First-principles data

compound, space group, method, result
Y3Te2S, C2/m, r2SCAN+rVV10, energy above hull 52 meV/atom; cohesive energy 5.31 eV/atom; states at Fermi level 0.36 per eV per atom; unenhanced Sommerfeld coefficient 5.04 mJ/(mol K²); density 5.86 g/cm³; formation energy with spin-orbit coupling -1.789 eV/atom
CuCoY2Ge4, Amm2, r2SCAN meta-GGA, energy above hull 22 meV/atom; cohesive energy 4.64 eV/atom; states at Fermi level 0.35 per eV per atom; unenhanced Sommerfeld coefficient 6.72 mJ/(mol K²); density 6.85 g/cm³
Ga3Sc2, Cmcm, r2SCAN meta-GGA, energy above hull 29 meV/atom; cohesive energy 3.95 eV/atom; states at Fermi level 0.45 per eV per atom; unenhanced Sommerfeld coefficient 5.30 mJ/(mol K²); density 5.43 g/cm³
Sn4Cu4Zr3, Immm, r2SCAN meta-GGA, energy above hull 63 meV/atom; cohesive energy 4.45 eV/atom; states at Fermi level 0.48 per eV per atom; unenhanced Sommerfeld coefficient 12.5 mJ/(mol K²); density 8.14 g/cm³; formation energy with spin-orbit coupling -0.294 eV/atom
In2PdRh, P4/mmm, r2SCAN meta-GGA, energy above hull 17 meV/atom; cohesive energy 4.11 eV/atom; states at Fermi level 0.49 per eV per atom; unenhanced Sommerfeld coefficient 4.60 mJ/(mol K²); density 10.75 g/cm³
LaZrSn, I4/mmm, r2SCAN meta-GGA, energy above hull 12 meV/atom; cohesive energy 4.97 eV/atom; states at Fermi level 0.46 per eV per atom; unenhanced Sommerfeld coefficient 3.27 mJ/(mol K²); density 6.57 g/cm³; formation energy with spin-orbit coupling -0.675 eV/atom
Pd5Ta, Cmmm, r2SCAN meta-GGA, energy above hull 0.0 meV/atom; cohesive energy 5.14 eV/atom; states at Fermi level 0.47 per eV per atom; unenhanced Sommerfeld coefficient 6.72 mJ/(mol K²); density 13.01 g/cm³; formation energy with spin-orbit coupling -0.400 eV/atom
PdCoSrGe2, I-4m2, r2SCAN meta-GGA, energy above hull 26 meV/atom; cohesive energy 4.21 eV/atom; states at Fermi level 0.36 per eV per atom; unenhanced Sommerfeld coefficient 4.30 mJ/(mol K²); density 6.97 g/cm³
Zr8Cu, I4/mmm, r2SCAN meta-GGA, energy above hull 127 meV/atom; cohesive energy 5.41 eV/atom; states at Fermi level 1.27 per eV per atom; unenhanced Sommerfeld coefficient 26.82 mJ/(mol K²); density 6.69 g/cm³
Al2Cu2Pd2HfMg, P-4m2, r2SCAN meta-GGA, energy above hull 81 meV/atom; cohesive energy 4.44 eV/atom; states at Fermi level 0.38 per eV per atom; unenhanced Sommerfeld coefficient 7.20 mJ/(mol K²); density 8.20 g/cm³; formation energy with spin-orbit coupling -0.530 eV/atom
Au3PtCa2Ge4, P-4m2, r2SCAN meta-GGA, energy above hull 69 meV/atom; cohesive energy 4.08 eV/atom; states at Fermi level 0.43 per eV per atom; unenhanced Sommerfeld coefficient 10.1 mJ/(mol K²); density 9.51 g/cm³; formation energy with spin-orbit coupling -0.528 eV/atom
Co2Hf5Te2, Cmcm, r2SCAN meta-GGA, energy above hull 45 meV/atom; cohesive energy 5.62 eV/atom; states at Fermi level 0.54 per eV per atom; unenhanced Sommerfeld coefficient 11.52 mJ/(mol K²); density 11.52 g/cm³; formation energy with spin-orbit coupling -0.524 eV/atom
Nb4W5Mo, P4/mmm, r2SCAN meta-GGA, energy above hull 31 meV/atom; cohesive energy 7.16 eV/atom; states at Fermi level 0.44 per eV per atom; unenhanced Sommerfeld coefficient 10.4 mJ/(mol K²); density 13.87 g/cm³; formation energy with spin-orbit coupling -0.033 eV/atom
AlTi2Zr, Amm2, r2SCAN meta-GGA, energy above hull 49 meV/atom; cohesive energy 4.91 eV/atom; states at Fermi level 0.55 per eV per atom; unenhanced Sommerfeld coefficient 5.16 mJ/(mol K²); density 4.88 g/cm³
AlTiAu2, Fm-3m, r2SCAN meta-GGA, energy above hull 38 meV/atom; cohesive energy 4.24 eV/atom; states at Fermi level 0.45 per eV per atom; unenhanced Sommerfeld coefficient 4.24 mJ/(mol K²); density 11.81 g/cm³; formation energy with spin-orbit coupling -0.493 eV/atom
Zn2FeHf, Cmcm, r2SCAN meta-GGA, energy above hull 177 meV/atom; cohesive energy 3.55 eV/atom; states at Fermi level 0.60 per eV per atom; unenhanced Sommerfeld coefficient 5.64 mJ/(mol K²); density 9.87 g/cm³; formation energy with spin-orbit coupling -0.053 eV/atom
WTi2, P21/m, r2SCAN meta-GGA, energy above hull 77 meV/atom; cohesive energy 5.74 eV/atom; states at Fermi level 1.19 per eV per atom; unenhanced Sommerfeld coefficient 8.43 mJ/(mol K²); density 9.38 g/cm³; formation energy with spin-orbit coupling 0.050 eV/atom
Sr2RhPt3Si4, P-4m2, r2SCAN meta-GGA, energy above hull 22 meV/atom; cohesive energy 5.45 eV/atom; states at Fermi level 0.46 per eV per atom; unenhanced Sommerfeld coefficient 10.8 mJ/(mol K²); density 9.00 g/cm³; formation energy with spin-orbit coupling -0.970 eV/atom
Fe3Ni2Rh, Cmmm, r2SCAN meta-GGA, energy above hull 74 meV/atom; cohesive energy 4.88 eV/atom; states at Fermi level 0.85 per eV per atom; unenhanced Sommerfeld coefficient 12.00 mJ/(mol K²); density 9.00 g/cm³
Ru5CoNb6, C2/m, r2SCAN meta-GGA, energy above hull 59 meV/atom; cohesive energy 6.45 eV/atom; states at Fermi level 0.87 per eV per atom; unenhanced Sommerfeld coefficient 24.6 mJ/(mol K²); density 9.97 g/cm³
Mo4V7Nb, P-1, r2SCAN meta-GGA, energy above hull 53 meV/atom; cohesive energy 5.20 eV/atom; states at Fermi level 1.15 per eV per atom; unenhanced Sommerfeld coefficient 32.4 mJ/(mol K²); density 8.00 g/cm³
La2Mg2Ag9In, C222, r2SCAN meta-GGA, energy above hull 5 meV/atom; cohesive energy 3.09 eV/atom; states at Fermi level 0.49 per eV per atom; unenhanced Sommerfeld coefficient 16.1 mJ/(mol K²); density 8.10 g/cm³
SnHgCu2Te3S, Cm, r2SCAN+rVV10, energy above hull 35 meV/atom; cohesive energy 3.08 eV/atom; states at Fermi level 0.02 per eV per atom; unenhanced Sommerfeld coefficient 0.40 mJ/(mol K²); density 6.53 g/cm³; formation energy with spin-orbit coupling -0.202 eV/atom
AgMg5, P-62m, r2SCAN meta-GGA, energy above hull 29 meV/atom; cohesive energy 1.97 eV/atom; states at Fermi level 0.26 per eV per atom; unenhanced Sommerfeld coefficient 3.72 mJ/(mol K²); density 3.08 g/cm³
Sn8Pd2Sb, P1, r2SCAN meta-GGA, energy above hull 130 meV/atom; cohesive energy 3.41 eV/atom; states at Fermi level 0.36 per eV per atom; unenhanced Sommerfeld coefficient 9.3 mJ/(mol K²); density 7.43 g/cm³; formation energy with spin-orbit coupling -0.054 eV/atom
Au5PdMg2, Pbam, r2SCAN meta-GGA, energy above hull 14 meV/atom; cohesive energy 3.54 eV/atom; states at Fermi level 0.33 per eV per atom; unenhanced Sommerfeld coefficient 6.24 mJ/(mol K²); density 14.07 g/cm³; formation energy with spin-orbit coupling -0.469 eV/atom
CuTi6N4, Cmcm, r2SCAN meta-GGA, energy above hull 7 meV/atom; cohesive energy 6.17 eV/atom; states at Fermi level 0.44 per eV per atom; unenhanced Sommerfeld coefficient 11.3 mJ/(mol K²); density 5.55 g/cm³
TaCrP, P4/nmm, r2SCAN meta-GGA, energy above hull 66 meV/atom; cohesive energy 5.57 eV/atom; states at Fermi level 0.39 per eV per atom; unenhanced Sommerfeld coefficient 2.73 mJ/(mol K²); density 10.84 g/cm³; formation energy with spin-orbit coupling -0.623 eV/atom
PaCu2Tl2S4, C2/m, r2SCAN meta-GGA, energy above hull 0.0 meV/atom; cohesive energy 4.29 eV/atom; states at Fermi level 0.18 per eV per atom; unenhanced Sommerfeld coefficient 3.87 mJ/(mol K²); density 7.26 g/cm³; formation energy with spin-orbit coupling -0.907 eV/atom
Bi2Pd3Ca2, C2/m, r2SCAN meta-GGA, energy above hull 72 meV/atom; cohesive energy 3.66 eV/atom; states at Fermi level 0.44 per eV per atom; unenhanced Sommerfeld coefficient 7.28 mJ/(mol K²); density 8.41 g/cm³; formation energy with spin-orbit coupling -0.627 eV/atom
Au2PdCa8, C2/m, r2SCAN meta-GGA, energy above hull 72 meV/atom; cohesive energy 2.96 eV/atom; states at Fermi level 0.86 per eV per atom; unenhanced Sommerfeld coefficient 22.2 mJ/(mol K²); density 4.10 g/cm³; formation energy with spin-orbit coupling -0.458 eV/atom
Zn4Cu2Sc, I4/mmm, r2SCAN meta-GGA, energy above hull 17 meV/atom; cohesive energy 2.77 eV/atom; states at Fermi level 0.32 per eV per atom; unenhanced Sommerfeld coefficient 5.25 mJ/(mol K²); density 7.24 g/cm³